DFT results

TiMoI2Cl4 (space group C2, monoclinic) was studied in r²SCAN+U+rVV10, where its magnetic moment equals 0.00 μB/formula unit.

Within SCAN+rVV10, YOsH6 (space group R-3m) (remark: another spin order may be lower) is found to have a magnetic moment per formula unit of 0.98 μB.

Within r²SCAN+rVV10, Cs3Li2Au3Se4 (space group P2/m) is found to have a magnetic moment per formula unit of 0.00 μB.

Within r²SCAN+U+rVV10, YVI5 (space group C2/m) (remark: the magnetic order is undecided) is found to have a total magnetic moment of 3.00 μB per formula unit.

Within r2SCAN, BaAl2Sb2O7 (space group R32) is found to have a total magnetization per formula unit of 0.00 μB.

Within PBEsol, Fe2Tl intermetallic (space group Cmmm, orthorhombic) (remark: not the ground state) is found to have a magnetic moment of 0.00 μB per formula unit.

Within vdW-DF-cx, Co2Ni2SiGe (space group Pm, monoclinic) (remark: another spin order may be lower) is found to have a total magnetization per formula unit of 0.63 μB.

Within rev-vdW-DF2, YSb7(PO4)8 (space group Cm, monoclinic) is found to have a total magnetic moment per formula unit of 0.00 μB.

RuMnPtNi (space group Pmmm) was studied in revPBE (remark: another spin order may be lower), where its total spin moment per formula unit equals 2.80 μB.

CaNi3B2 (space group P6422) was studied in r2SCAN, where its magnetic moment equals 0.00 μB per formula unit.

Within PBE, YCBr (space group C2/m, monoclinic) is found to have a total spin moment per formula unit of 0.00 μB.

Within HSE06, Pt3Ni intermetallic (space group Pmmm, orthorhombic) is found to have a total magnetization per formula unit of 2.46 μB.

Within r2SCAN, RbNaB2O4 (space group R32, rhombohedral) is found to have a total spin moment per formula unit of 0.00 μB.

MnGa4 (space group Im-3m) was studied in PBE (remark: in its own antiferromagnetic order), where its magnetic moment equals 0.00 μB/formula unit.

Ti3Co3Ge2Si (space group P-62m, hexagonal) was studied in PW91, where its total magnetization per formula unit equals 0.31 μB.

FeSbO2 (space group R-3m, rhombohedral) was studied in r²SCAN+U, where its total magnetic moment per formula unit equals 0.00 μB.